DFT results

Crystal	Symmetry	Functional	Remark	Result
Ag$_{2}$HgGeSe$_{3}$S	Cm, monoclinic	HSE06 with spin–orbit coupling	-	intrinsic carrier concentration at 600 K 5.5e+15 cm^-3; intrinsic carrier concentration at 900 K 1.8e+17 cm^-3
Ca$_{3}$Al$_{2}$Si$_{2}$	Immm, orthorhombic	HSE06 with spin–orbit coupling	-	intrinsic carrier concentration at 300 K 2.9e+21 cm^-3; intrinsic carrier concentration at 600 K 2.9e+21 cm^-3; intrinsic carrier concentration at 900 K 2.9e+21 cm^-3
Cd$_{7}$ZnTe$_{8}$	F-43m, cubic	HSE06 with spin–orbit coupling	-	intrinsic carrier concentration at 900 K 4.6e+15 cm^-3
Ag$_{3}$SbO$_{4}$	P4$_{1}$22, tetragonal	r2SCAN with spin–orbit coupling	The undoped crystal's own electrons and holes change the coefficient by 10 μV/K or more up to 10¹⁹ per cm³ at 300 K, up to 10²⁰ at 600 K and up to 10²¹ at 900 K, and the second set's often at heavier doping and lower temperature too. Those values, of which some even have their sign reversed, hang on the gap, and on giving electrons and holes the same relaxation time. r2SCAN usually makes a gap too narrow. HSE06 gives these bands a gap of 1.04 eV	intrinsic carrier concentration at 300 K 3.9e+17 cm^-3; intrinsic carrier concentration at 600 K 1.1e+19 cm^-3; intrinsic carrier concentration at 900 K 4e+19 cm^-3
Rh$_{2}$TeO$_{6}$	P4$_{2}$/mnm, tetragonal	HSE06 with spin–orbit coupling	-	intrinsic carrier concentration at 900 K 6.2e+16 cm^-3
Sn$_{5}$TeS$_{4}$	C2/m, monoclinic	r2SCAN with spin–orbit coupling	The undoped crystal's own electrons and holes change the coefficient by 10 μV/K or more up to 10¹⁹ per cm³ at 300 K, up to 10¹⁹ at 600 K and up to 10²⁰ at 900 K, and the second set's often at heavier doping and lower temperature too. Those values hang on the gap, and on giving electrons and holes the same relaxation time. r2SCAN can close a real gap. HSE06 gives these bands no gap	intrinsic carrier concentration at 300 K 2.5e+18 cm^-3; intrinsic carrier concentration at 600 K 1.2e+19 cm^-3; intrinsic carrier concentration at 900 K 3.1e+19 cm^-3
inverse perovskite Ba$_{3}$SiO	-	HSE06 with spin–orbit coupling	-	intrinsic carrier concentration at 300 K 1.5e+14 cm^-3; intrinsic carrier concentration at 600 K 1.8e+17 cm^-3; intrinsic carrier concentration at 900 K 2.8e+18 cm^-3